Computed values

## trigonal SrGa<sub>2</sub>Si<sub>2</sub> (space group No. 164)
PBEsol results
unit-cell volume: 109.4 Å³
number of formula units Z: 1

## trigonal ordered Si<sub>0.5</sub>Sn<sub>0.5</sub> (space group No. 156)
r2SCAN results
unit cell volume: 272.2 Å³
number of atoms in the cell: 10
volume per atom: 27.22 Å³

## orthorhombic YHfNO<sub>2</sub> (space group No. 24)
MACE-MPA-0 (machine-learned potential) results
unit cell volume: 265.1 Å³
number of atoms in the cell: 20

## tetragonal Cu<sub>2</sub>ZnO<sub>4</sub> (space group No. 141)
PBEsol results
unit cell volume (28 atoms): 305.6 Å³

## TaPd6Zn (space group P4/mmm)
PBEsol results
volume of the unit cell: 116.8 Å³
number of formula units Z: 1
volume per atom: 14.60 Å³

## Ni2Cu7Sn3 (space group Imm2)
PBEsol results
volume of the unit cell (Z = 2): 322.1 Å³

## CeScSi (space group I4/mmm)
SevenNet-0 (machine-learned potential) results
conventional cell volume (Z = 4): 285.3 Å³

## cubic Hf<sub>3</sub>Ni<sub>20</sub>Si<sub>6</sub> (space group No. 225)
r2SCAN results
cell volume: 1386 Å³
number of atoms in the cell: 116
volume per atom: 11.95 Å³